Simulation summary

Li on Zn's site in MgZn7O8 [P3m1] (site 1b at 1/3 2/3 0.5, in the growth that favours it most) was studied in r²SCAN with HSE06 band edges (remark: further charges may be stable), where its formation energy with the Fermi level at midgap equals 0.77 eV.
Within r²SCAN+rVV10 with HSE06 band edges, Mg on Sc's site in Sc2TeSe2 [Immm] (in the growth that favours it most) is found to have a formation energy with the Fermi level at midgap of 0.36 eV.
Within r²SCAN+rVV10 with HSE06 band edges, F on O's site in WOF4 [I4] (in the growth that favours it most) (remark: further charges may be stable; Its formation energy is below zero at every Fermi level, so either the crystal takes up this defect in bulk, or a competing phase that would limit it isn't listed) is found to have a formation energy with the Fermi level at midgap of -0.86 eV.
Within r²SCAN with HSE06 band edges, O vacancy in RbLaW2O8 [C2/m] (site 4i at 0.49 0 0.65, in the growth that favours it most) is found to have a formation energy with the Fermi level at midgap of 0.56 eV.
Within r²SCAN with HSE06 band edges, the calcium self-interstitial (Ca_i) in Ca1 F4 Sr1 [#166] (growth conditions giving the lowest defect formation energy) (remark: further charges may be stable) is found to have a formation energy with the Fermi level at midgap of -2.36 eV.
An aluminum monovacancy (V_Al) in Al1 Cd1 Cu1 Te3 [#8] (growth conditions giving the lowest defect formation energy) was studied in r²SCAN+rVV10 with HSE06 band edges, where its formation energy with the Fermi level at midgap equals 0.69 eV.
Within r²SCAN with HSE06 band edges, a nitrogen-for-selenium substitution (N_Se) in Cd1 Cu2 Se3 Si1 Te1 [#8] (2a position (0.89, 0, 0.74), optimal growth conditions for forming this defect) is found to have a formation energy with the Fermi level at midgap of 2.78 eV.
Within r²SCAN with HSE06 band edges, an oxygen monovacancy (V_O) in Cd1 Mg1 O2 [#8] (2a position (0.31, 0, 0.46), optimal growth conditions for forming this defect) (remark: further charges may be stable) is found to have a formation energy with the Fermi level at midgap of 0.47 eV.
Within r²SCAN with HSE06 band edges, Na vacancy in Na3AgO2 [Ibam] (site 8g at 0 0.26 0.25, in the growth that favours it most) (remark: further charges may be stable) is found to have a formation energy with the Fermi level at midgap of 0.25 eV.
Within r²SCAN with HSE06 band edges, a holmium-for-gallium substitution (Ho_Ga) in Al3 Ga1 N4 [#8] (growth conditions giving the lowest defect formation energy) is found to have a formation energy with the Fermi level at midgap of 2.01 eV.
A calcium-for-sodium substitution (Ca_Na) in As1 Na3 [#194] (Wyckoff position 4f (1/3, 2/3, 0.58), most favorable growth conditions for the defect) was studied in r²SCAN with HSE06 band edges (remark: further charges may be stable), where its formation energy with the Fermi level at midgap equals -0.37 eV.
An indium-on-gallium antisite (In_Ga) in Ag2 Ga1 In1 Se4 [#82] (growth conditions giving the lowest defect formation energy) was studied in r²SCAN+rVV10 with HSE06 band edges, where its formation energy with the Fermi level at midgap equals 0.06 eV.
A barium-for-rubidium substitution (Ba_Rb) in Rb1 S2 Sb1 [#2] (2i, frac. coords. 0.17 0.44 0.35, growth conditions minimizing the defect's E_form) was studied in r²SCAN+rVV10 with HSE06 band edges, where its formation energy with the Fermi level at midgap equals 0.19 eV.
A hydrogen interstitial (H_i) in Be1 Cd1 Ge2 P4 [#82] (growth conditions giving the lowest defect formation energy) was studied in r²SCAN with HSE06 band edges, where its formation energy with the Fermi level at midgap equals 1.67 eV.
An oxygen monovacancy (V_O) in Ge1 O5 Pb3 [#4] (2a position (0.12, 0.69, 0.89), optimal growth conditions for forming this defect) was studied in r²SCAN with HSE06 band edges, where its formation energy with the Fermi level at midgap equals 0.85 eV.
Within r²SCAN with HSE06 band edges, interstitial H in La4SiO8 [Pnma] (in the growth that favours it most) is found to have a formation energy with the Fermi level at midgap of 1.05 eV.